First-principles data

Q: What does DFT-r2SCAN give for a (101)-oriented surface of iron monoboride (FeB) [I41/amd, no. 141] (Fe termination above B and Fe)?
A: The outer atoms move out from slab middle (Fe) is -0.18 Å.